DFT results

Formula & Space group & Case & Method & Remark & Association energy (energy released on pairing) for (S$_{O}$-F$_{i}$)$^{+6}$ from S$_{O}^{+6}$ + F$_{i}^{0}$ [eV] \\
\hline
monoclinic HfO2 & P21/c & S on O's site next to interstitial F & r2SCAN meta-GGA & S_O–F_i(+6) can rearrange into a lower defect; S_O–F_i(+6) may not be converged; S_O–F_i can rearrange into a lower defect; the host may rearrange around S_O(+6); S_O(+6) may not be converged; the host may rearrange around F_i(0); F_i can rearrange into a lower defect & 1.88 \\